DFT results

GeAsS (space group Pnna, orthorhombic), germanium-site vacancy (V(Ge)), 4c position, (x, y, z) = (0.25, 0, 0.24)
functional: r2SCAN+rVV10 with HSE06 band edges
remark: further charges may be stable
transition level above valence band (+2/0): 0.49 eV
transition level below conduction band (+2/0): 2.09 eV
transition level above valence band (0/-1): 0.78 eV
transition level below conduction band (0/-1): 1.81 eV
transition level above valence band (-1/-2): 1.83 eV
transition level below conduction band (-1/-2): 0.76 eV

BiCuS2 (space group Pnma), N on S's site, site 4c at 0.38 0.25 0.68
functional: HSE06
transition level above valence band (0/-1): 0.23 eV
transition level below conduction band (0/-1): 1.07 eV

NaVO2F2 (space group P21), F on O's site, site 2a at 0.41 0.51 0.86
functional: HSE06
remark: further charges may be stable
transition level above valence band (+1/0): 2.65 eV
transition level below conduction band (+1/0): 1.21 eV

ordered Cu3Ta0.5Nb0.5Se4 (space group F-43m), Cu-site Pr
functional: HSE06
remark: further charges may be stable; 4f levels left out
transition level above valence band (+2/+1): 0.60 eV
transition level below conduction band (+2/+1): 1.70 eV
transition level above valence band (+1/0): 1.61 eV
transition level below conduction band (+1/0): 0.69 eV

Ti3O3N2 (space group Cm), interstitial N
functional: DD-RSH-CAM
transition level above valence band (0/-1): 2.00 eV
transition level below conduction band (0/-1): 1.47 eV

Rb2NaHoF6 (space group I4/m, tetragonal), rubidium-site vacancy (V(Rb))
functional: HSE06
remark: further charges may be stable; 4f levels left out
transition level above valence band (0/-1): 0.97 eV
transition level below conduction band (0/-1): 7.92 eV

Mg2VN3 (space group Cmc21, orthorhombic), vanadium-site vacancy (v(V))
functional: r2SCAN with HSE06 band edges
remark: further charges may be stable
transition level above valence band (+3/+1): 0.60 eV
transition level below conduction band (+3/+1): 2.46 eV
transition level above valence band (+1/0): 2.10 eV
transition level below conduction band (+1/0): 0.96 eV

Au3ScO6 (space group P-1), interstitial Au
functional: r2SCAN with HSE06 band edges
remark: further charges may be stable
transition level above valence band (+3/+2): 0.55 eV
transition level below conduction band (+3/+2): 1.99 eV
transition level above valence band (+2/+1): 0.70 eV
transition level below conduction band (+2/+1): 1.84 eV
transition level above valence band (+1/0): 1.03 eV
transition level below conduction band (+1/0): 1.51 eV

BaTi4O9 (space group Pmmn, orthorhombic), titanium self-interstitial (Ti(i))
functional: HSE06
remark: further charges may be stable
transition level above valence band (+4/+3): 3.35 eV
transition level below conduction band (+4/+3): 1.12 eV
transition level above valence band (+3/+2): 3.54 eV
transition level below conduction band (+3/+2): 0.92 eV
transition level above valence band (+2/+1): 3.77 eV
transition level below conduction band (+2/+1): 0.69 eV

Y2OS2 (space group P21/c, monoclinic), hydrogen interstitial (H(i))
functional: HSE06
transition level above valence band (+1/-1): 1.99 eV
transition level below conduction band (+1/-1): 1.59 eV

SrLaAsSe (space group R3m, rhombohedral), selenium-on-arsenic antisite defect (Se(As))
functional: r2SCAN+rVV10 with HSE06 band edges
transition level above valence band (+1/0): 1.35 eV
transition level below conduction band (+1/0): 0.02 eV

Ag2CdSnSeS3 (space group Cm, monoclinic), silver-site vacancy (V(Ag))
functional: r2SCAN+rVV10 with HSE06 band edges
transition level above valence band (0/-1): 0.06 eV
transition level below conduction band (0/-1): 1.06 eV

luzonite Ga3AlAs4 (space group P-43m), C on As's site
functional: r2SCAN with HSE06 band edges
transition level above valence band (0/-1): 0.04 eV
transition level below conduction band (0/-1): 1.62 eV

double perovskite La2ZnTiO6, titanium-site vacancy (V(Ti))
functional: HSE06
transition level above valence band (0/-2): 1.31 eV
transition level below conduction band (0/-2): 3.38 eV
transition level above valence band (-2/-4): 1.40 eV
transition level below conduction band (-2/-4): 3.29 eV

2-MnP4, carbon substituting for phosphorus (C(P)), 2i site at (0.4, 0.3, 0.96)
functional: r2SCAN with HSE06 band edges
transition level above valence band (0/-1): 0.03 eV
transition level below conduction band (0/-1): 1.50 eV

α-quartz SiO2, gallium–tin defect pair (Ga(Si)–Sn(Si))
functional: r2SCAN
remark: some electrons of Ga_Si–Sn_Si(-2) may be the host's own
transition level above valence band (-1/-2): 6.19 eV

zircon LuVO4, lutetium self-interstitial (Lu(i))
functional: r2SCAN with HSE06 band edges
remark: further charges may be stable
transition level above valence band (+3/+2): 2.66 eV
transition level below conduction band (+3/+2): 1.82 eV
transition level above valence band (+2/+1): 3.24 eV
transition level below conduction band (+2/+1): 1.24 eV

As2Se3 (space group C2/m, monoclinic), arsenic-on-selenium antisite defect (As(Se)), 4i site at (0.27, 0, 0.33)
functional: r2SCAN+rVV10 with HSE06 band edges
remark: further charges may be stable
transition level above valence band (+1/-1): 0.20 eV
transition level below conduction band (+1/-1): 0.86 eV

rutile TiO2 (space group P42/mnm), interstitial H next to interstitial H
functional: HSE06
remark: sensitive to the host's soft mode
transition level above valence band (+2/0): 3.15 eV
transition level below conduction band (+2/0): 0.23 eV

wurtzite AlN (space group P63mc, hexagonal), lithium–vacancy defect pair (Li(Al)–V(N))
functional: HSE06
transition level above valence band (+2/+1): 0.32 eV
transition level below conduction band (+2/+1): 5.28 eV
transition level above valence band (+1/0): 1.94 eV
transition level below conduction band (+1/0): 3.65 eV
transition level above valence band (0/-1): 2.07 eV
transition level below conduction band (0/-1): 3.53 eV

SiSeS (space group Cmmm, orthorhombic), phosphorus substituting for silicon (P(Si))
functional: r2SCAN+rVV10 with HSE06 band edges
transition level above valence band (+1/0): 1.56 eV
transition level below conduction band (+1/0): 1.48 eV
transition level above valence band (0/-1): 1.84 eV
transition level below conduction band (0/-1): 1.20 eV

HfO2 (space group Pca21), La on Hf's site next to a vacancy of O
functional: r2SCAN
transition level above valence band (+2/+1): -0.20 eV
transition level above valence band (+1/0): 3.16 eV
transition level above valence band (0/-1): 3.86 eV
transition level above valence band (-1/-3): 4.56 eV

h-BN, sulfur substituting for nitrogen (S(N))
functional: r2SCAN+rVV10 with HSE06 band edges
transition level above valence band (+1/0): 3.88 eV
transition level below conduction band (+1/0): 1.64 eV
transition level above valence band (0/-1): 4.40 eV
transition level below conduction band (0/-1): 1.12 eV
measured: BN (cubic, F-43m): defect level below the conduction band = 0.32 eV (single crystal, for S, donor, activation energy)

chalcopyrite MgGeP2, germanium self-interstitial (Ge(i))
functional: HSE06
transition level above valence band (+2/+1): 0.89 eV
transition level below conduction band (+2/+1): 1.22 eV

pseudowollastonite-type SrSiO3, phosphorus substituting for silicon (P(Si)), Wyck. 4e, frac. coords [0, 0.83, 0.25]
functional: HSE06
transition level above valence band (+1/-1): 4.94 eV
transition level below conduction band (+1/-1): 1.48 eV

Ba2SrSeO6 (space group Fm-3m, cubic), vanadium substituting for strontium
functional: HSE06
remark: further charges may be stable
transition level above valence band (+3/+1): 2.88 eV
transition level below conduction band (+3/+1): 1.68 eV
transition level above valence band (+1/-1): 3.10 eV
transition level below conduction band (+1/-1): 1.46 eV
transition level above valence band (-1/-3): 3.12 eV
transition level below conduction band (-1/-3): 1.45 eV

CuInGeSe4 (space group I-4), Nd on the In site
functional: r2SCAN+rVV10 with HSE06 band edges
remark: 4f levels left out
transition level above valence band (0/-2): 1.55 eV
transition level below conduction band (0/-2): 0.19 eV

Mg2HgCdSe4 (space group I-42m, tetragonal), fluorine substituting for selenium (F(Se))
functional: HSE06
transition level above valence band (+1/-1): 1.72 eV
transition level below conduction band (+1/-1): 0.26 eV

GaAl3N4 (space group Pmn21, orthorhombic), magnesium substituting for aluminum (Mg(Al)), Wyckoff site 4b, x = 0.25, y = 0.33, z = 0.5
functional: r2SCAN with HSE06 band edges
remark: further charges may be stable
transition level above valence band (0/-1): 0.91 eV
transition level below conduction band (0/-1): 4.05 eV

TaI2Cl2 (space group Immm), Se on Cl's site
functional: HSE06
transition level above valence band (+1/0): 0.41 eV
transition level below conduction band (+1/0): 1.59 eV
transition level above valence band (0/-1): 1.13 eV
transition level below conduction band (0/-1): 0.87 eV

K3NaTh2O6 (space group C2/c, monoclinic), thorium-on-sodium antisite defect (Th(Na))
functional: DD-RSH-CAM
remark: further charges may be stable
transition level above valence band (+3/+2): 5.56 eV
transition level below conduction band (+3/+2): 1.50 eV
transition level above valence band (+2/0): 6.23 eV
transition level below conduction band (+2/0): 0.83 eV
transition level above valence band (0/-1): 6.75 eV
transition level below conduction band (0/-1): 0.30 eV

HgZn3Te4 (space group Pmn21, orthorhombic), tellurium-on-mercury antisite defect (Te(Hg))
functional: HSE06
remark: further charges may be stable
transition level above valence band (+2/+1): 0.02 eV
transition level below conduction band (+2/+1): 1.63 eV
transition level above valence band (+1/0): 0.22 eV
transition level below conduction band (+1/0): 1.42 eV
transition level above valence band (0/-2): 1.24 eV
transition level below conduction band (0/-2): 0.40 eV